Simulation summary

HgZn3S2Se2 [R3m] by r2SCAN meta-GGA => volume of the conventional unit cell (hexagonal axes) 542.2 Å³, number of atoms in the cell 24, volume per atom 22.59 Å³
orthorhombic Ca3SSe2 [Immm, orthorhombic] by r2SCAN-L => volume of the conventional unit cell 297.4 Å³, number of atoms in the cell 12, volume per atom 24.78 Å³
alpha-dibismuth trimolybdenum dodecaoxide by LAK (remark: it relaxed far from the starting structure) => volume of the conventional unit cell 1021 Å³, number of formula units Z 4
orthorhombic AsO12P2Y3 [C222, orthorhombic] by DFT (PBEsol) => volume of the conventional unit cell (36 atoms) 763.7 Å³